{"formula": "YSiTe3", "sg": "P-31m", "case": "T = 600 K", "xc": "r2SCAN+rVV10", "lattice component of thermal conductivity (κl) [W/m-K]": 1.6, "lattice contribution to thermal conductivity in the isotopically pure limit [W/m-K]": 1.6, "lattice thermal conductivity of a polycrystal with 100 nm grains [W/m-K]": 1.2, "lattice heat diffusivity [mm²/s]": 1.3, "CV [MJ/(m³ K)]": 1.23, "heat-capacity-weighted phonon–phonon linewidth in per cent of frequency": 2.2}
{"formula": "spinel Rh2CoS4", "case": "T = 300 K", "xc": "r²SCAN", "lattice component of thermal conductivity (κl) [W/m-K]": 30, "lattice contribution to thermal conductivity in the isotopically pure limit [W/m-K]": 30, "lattice thermal conductivity of a polycrystal with 100 nm grains [W/m-K]": 11, "lattice heat diffusivity [mm²/s]": 14, "CV [MJ/(m³ K)]": 2.15, "heat-capacity-weighted phonon–phonon linewidth in per cent of frequency": 0.56}
{"formula": "Zn2GeSiP4", "sg": "I-4", "case": "T = 300 K", "xc": "r²SCAN", "lattice component of thermal conductivity (κl) [W/m-K]": 31, "lattice contribution to thermal conductivity in the isotopically pure limit [W/m-K]": 32, "lattice thermal conductivity of a polycrystal with 100 nm grains [W/m-K]": 7.4, "lattice heat diffusivity [mm²/s]": 17, "CV [MJ/(m³ K)]": 1.83, "heat-capacity-weighted phonon–phonon linewidth in per cent of frequency": 0.74}
{"formula": "CuPS3", "sg": "P42/mnm", "case": "T = 600 K", "xc": "r²SCAN", "lattice component of thermal conductivity (κl) [W/m-K]": 1.5, "lattice contribution to thermal conductivity in the isotopically pure limit [W/m-K]": 1.5, "lattice thermal conductivity of a polycrystal with 100 nm grains [W/m-K]": 1.1, "lattice heat diffusivity [mm²/s]": 0.81, "CV [MJ/(m³ K)]": 1.88, "heat-capacity-weighted phonon–phonon linewidth in per cent of frequency": 7.6}
{"formula": "CuAu-ordered AlGaAs2", "case": "T = 300 K", "measured": "Al0.5Ga0.5As (alloy, F-43m): thermal conductivity 11 W/(m K) (alloy)", "xc": "r²SCAN", "lattice component of thermal conductivity (κl) [W/m-K]": 43, "lattice contribution to thermal conductivity in the isotopically pure limit [W/m-K]": 44, "lattice thermal conductivity of a polycrystal with 100 nm grains [W/m-K]": 15, "lattice heat diffusivity [mm²/s]": 26, "CV [MJ/(m³ K)]": 1.64, "heat-capacity-weighted phonon–phonon linewidth in per cent of frequency": 0.33}
{"formula": "SnIn2SiP4", "sg": "Fmm2", "case": "T = 300 K", "xc": "r²SCAN", "remark": "metallic, and in good metals electrons carry most of the heat; the lattice part leaves out scattering by electrons, so may be too high", "lattice component of thermal conductivity (κl) [W/m-K]": 8.2, "lattice contribution to thermal conductivity in the isotopically pure limit [W/m-K]": 8.4, "lattice thermal conductivity of a polycrystal with 100 nm grains [W/m-K]": 3.7, "lattice heat diffusivity [mm²/s]": 5.3, "CV [MJ/(m³ K)]": 1.56, "heat-capacity-weighted phonon–phonon linewidth in per cent of frequency": 1.1}
{"formula": "HgMgS2", "sg": "I-42d", "case": "T = 300 K", "xc": "r²SCAN", "lattice thermal conductivity along the a axis [W/m-K]": 1.1, "κph ∥ b [W/m-K]": 1.1, "lattice part of the thermal conductivity along c [W/m-K]": 1.2}
{"formula": "Nb3SeI3Br4", "sg": "P3m1", "case": "T = 300 K", "xc": "r2SCAN+rVV10", "lattice thermal conductivity along the a axis [W/m-K]": 3.9, "κph ∥ b [W/m-K]": 3.9, "lattice part of the thermal conductivity along c [W/m-K]": 0.92}
{"formula": "BiSrO2Br", "sg": "Cmcm", "case": "T = 600 K", "xc": "r²SCAN", "lattice thermal conductivity along the a axis [W/m-K]": 1.7, "κph ∥ b [W/m-K]": 0.53, "lattice part of the thermal conductivity along c [W/m-K]": 2.7}